{"formula": "CdI2-type SiS₂", "xc": "r²SCAN+rVV10", "cell volume V (3 atoms) [Å³]": 54.95}
{"formula": "W₅SiB₂", "sg": "I4/mcm", "xc": "r²SCAN", "cell volume V [Å³]": 402.9, "number of atoms in the cell": 32}
{"formula": "CeIn3", "sg": "Pm-3m", "xc": "revPBE+D3", "unit cell volume [Å³]": 99.12, "number of atoms in the cell": 4, "volume per atom [Å³]": 24.78}
{"formula": "Ba₂ZrTiO₆", "sg": "Fm-3m", "xc": "GGA-PBE", "cell volume [Å³]": 560.5, "number of atoms in the cell": 40}
{"formula": "SnMo₃S₂Se₄Te₂", "sg": "P3m1", "xc": "rev-vdW-DF2", "conventional cell volume (12 atoms) [Å³]": 263.3}
{"formula": "L12 PdAu₃", "xc": "HSEsol", "unit cell volume [Å³]": 65.16, "number of atoms in the cell": 4}
{"formula": "Fe₃Co₄Pt₃", "sg": "P3m1", "xc": "MACE-MPA-0 (machine-learned potential)", "unit cell volume [Å³]": 130.9, "number of atoms in the cell": 10}
{"formula": "Ni₂AgCu₆Sn₃", "sg": "Imm2", "xc": "r²SCAN", "unit cell volume (24 atoms) [Å³]": 340.3, "volume per atom [Å³]": 14.18}
{"formula": "HfTiSi", "sg": "P-62m", "xc": "PET-OMat-S (machine-learned potential)", "unit cell volume (Z = 3) [Å³]": 155.5}
{"formula": "Be₃ZnSTe₃", "sg": "R3m", "xc": "GGA-PBEsol", "unit-cell volume (hexagonal axes) [Å³]": 509.8, "number of atoms in the cell": 24}
{"formula": "Rb2Na3Br5", "sg": "C2/m", "xc": "GGA-PBEsol", "volume of the unit cell (20 atoms) [Å³]": 637.6}
{"formula": "Ba₂RhCu", "sg": "P6₃/mmc", "xc": "vdW-DF3-opt2", "unit cell volume (8 atoms) [Å³]": 270.9}
{"formula": "HfWC₂", "sg": "R-3m", "xc": "PET-OMAD-S (machine-learned potential)", "volume of the unit cell (hexagonal axes) [Å³]": 133.0, "number of formula units Z": 3}
{"formula": "VNi", "sg": "P4/mmm", "xc": "r²SCAN", "volume of the unit cell [Å³]": 23.21, "number of atoms in the cell": 2}
{"formula": "AlGaAs2", "sg": "P4/mmm", "xc": "GGA-PBEsol", "conventional cell volume [Å³]": 73.65, "number of formula units Z": 1}
{"formula": "ZrPtNiPd3", "sg": "R3m", "xc": "EAM (force field)", "unit cell volume (hexagonal axes) [Å³]": 283.1, "number of atoms in the cell": 18, "volume per atom [Å³]": 15.73}